DFT results

When Be2PN3 [Cmc21] is calculated with r2SCAN (remark: signs depend on the cell's orientation), the electronic term of the EO tensor element r33 is -0.26 pm/V, the electronic term of the EO tensor element r13 is 0.43 pm/V, the electronic term of the EO tensor element r51 is 0.42 pm/V, the electronic term of the EO tensor element r42 is 0.34 pm/V and the electronic term of the EO tensor element r23 is 0.36 pm/V.
We ran r2SCAN on Mg2ScNbO6 [R3] (remark: signs depend on the cell's orientation) and found that its electronic term of the EO tensor element r33 is 2.38 pm/V, its electronic term of the EO tensor element r51 is 0.05 pm/V, its electronic term of the EO tensor element r22 is -0.55 pm/V, its electronic term of the EO tensor element r13 is 0.05 pm/V, its electronic term of the EO tensor element r11 is 0.19 pm/V and its electronic term of the EO tensor element r41 is 0.00 pm/V.
We ran r2SCAN on Y7LaO12 [I212121] (remark: signs depend on the cell's orientation) and found that its electronic term of the EO tensor element r52 is -0.10 pm/V, its electronic term of the EO tensor element r63 is -0.10 pm/V and its electronic term of the EO tensor element r41 is -0.10 pm/V.
When zinc-blende CdSe [F-43m] is calculated with r2SCAN and r2SCAN+rVV10 (remark: signs depend on the cell's orientation), the electronic term of the EO tensor element r41 is -3.27 pm/V.
We ran r2SCAN on MgSr2Ge2O7 melilite (remark: signs depend on the cell's orientation) and found that its electronic term of the EO tensor element r41 is -0.07 pm/V and its electronic term of the EO tensor element r63 is -0.07 pm/V.
We ran r2SCAN and r2SCAN+rVV10 on ordered SiTe0.5Se1.5 [Cm] (remark: signs depend on the cell's orientation) and found that its electronic term of the EO tensor element r11 is -0.78 pm/V, its electronic term of the EO tensor element r33 is -0.66 pm/V, its electronic term of the EO tensor element r51 is -0.01 pm/V, its electronic term of the EO tensor element r23 is -0.21 pm/V, its electronic term of the EO tensor element r53 is -0.29 pm/V and its electronic term of the EO tensor element r31 is -0.31 pm/V.
We ran r2SCAN and r2SCAN+rVV10 on ordered Sr0.5Ca0.5P [P-62m] (remark: signs depend on the cell's orientation) and found that its electronic term of the EO tensor element r11 is -0.38 pm/V.